DFT results

* Al2Bi2BaO7 (No. 155): r2SCAN-L conventional cell volume (hexagonal axes) 636.5 Å³, number of formula units Z 3, volume per atom 17.68 Å³
* In4Co2Y3 (No. 174): r2SCAN meta-GGA conventional cell volume 192.9 Å³, number of atoms in the cell 9
* Pt2TeSe (No. 160): r2SCAN meta-GGA conventional cell volume (hexagonal axes) 262.4 Å³, number of formula units Z 3, volume per atom 21.87 Å³
* Ni2PtPdSi2 (No. 11): DFT (PBEsol) conventional cell volume 149.7 Å³, number of formula units Z 2
* potassium aurate (No. 63): PET-OMAD-S (machine-learned potential) conventional cell volume 306.4 Å³, number of atoms in the cell 16
* Ga3InTeSe3 (No. 156): PBE+D3(BJ) conventional cell volume 215.5 Å³, number of formula units Z 1
* NbZr2ScC4 (No. 10): r2SCAN meta-GGA conventional cell volume (8 atoms) 99.18 Å³
* WHf2B6 (No. 166): r2SCAN meta-GGA conventional cell volume (hexagonal axes, 27 atoms) 254.6 Å³, volume per atom 9.430 Å³
* L12 Pt3Fe: MACE-MPA-0 (a learned potential that was trained on PBE), at its own relaxed structure and not DFT's conventional cell volume (4 atoms) 59.80 Å³
* Ti3Te (No. 63): HSE06 hybrid DFT conventional cell volume (Z = 4) 291.2 Å³
* Ca6SeTe4S (No. 12): PET-OMat-S (machine-learned potential) conventional cell volume 722.2 Å³, number of atoms in the cell 24, volume per atom 30.09 Å³
* Sn2Pd (No. 225): r2SCAN meta-GGA conventional cell volume 274.3 Å³, number of atoms in the cell 12
* ThY3N4 (No. 221): DFT (PBEsol) conventional cell volume 120.4 Å³, number of atoms in the cell 8
* RuTi2 (No. 63): DFT (PBEsol) conventional cell volume 177.6 Å³, number of formula units Z 4, volume per atom 14.80 Å³
* Ca2NiWO6 (P21/c): PBE+U conventional cell volume (Z = 2) 238.4 Å³
* platinum (No. 225): DFT (PBEsol) conventional cell volume (4 atoms) 60.24 Å³
* bismuth sodium titanate (No. 99): DFT-LDA (remark: doubtful: it relaxed to a cell whose proportions differ from the given one's by over 8%) conventional cell volume 117.2 Å³, number of formula units Z 1
* FeSi-type RuSi (P213): r2SCAN meta-GGA conventional cell volume (8 atoms) 104.4 Å³
* SbO(SO4) (P-1): r2SCAN meta-GGA conventional cell volume 193.5 Å³, number of formula units Z 2
* InYAg2I6 (No. 146): r2SCAN meta-GGA conventional cell volume (hexagonal axes) 1140 Å³, number of atoms in the cell 30, volume per atom 38.02 Å³
* SnHgNa2S2Te2 (No. 42): PET-MAD-S 1.6 (machine-learned potential) conventional cell volume 1037 Å³, number of atoms in the cell 32, volume per atom 32.40 Å³
* zinc-blende GaAs (F-43m): DFT (PBEsol) conventional cell volume (Z = 4) 181.7 Å³
* zirconium monochloride (No. 164): optB86b-vdW conventional cell volume (Z = 2) 87.76 Å³
* CrFeN2 (No. 122): r2SCAN meta-GGA conventional cell volume 173.1 Å³, number of atoms in the cell 16
* Cu6GaAl (Pmm2): r2SCAN meta-GGA conventional cell volume 96.72 Å³, number of formula units Z 1, volume per atom 12.09 Å³
* V2CN (No. 123): DFT (PBE) conventional cell volume 35.42 Å³, number of formula units Z 1, volume per atom 8.855 Å³
* Mn2NbTa3 (No. 42): r2SCAN meta-GGA conventional cell volume 380.1 Å³, number of formula units Z 4
* Ir4Lu5Si10 (No. 127): r2SCAN meta-GGA conventional cell volume 651.7 Å³, number of formula units Z 2, volume per atom 17.15 Å³
* NbTaSc2O8 (No. 8): DFT (PBE) conventional cell volume 313.6 Å³, number of formula units Z 2
* GaCuSeS (No. 9): r2SCAN+D3(BJ)-ATM conventional cell volume (Z = 4) 318.3 Å³
* Nb2MoPt (Fm-3m): LAK conventional cell volume 280.5 Å³, number of formula units Z 4, volume per atom 17.53 Å³
* Co2NCl (Pna21): r2SCAN+rVV10 conventional cell volume 225.6 Å³, number of atoms in the cell 16, volume per atom 14.10 Å³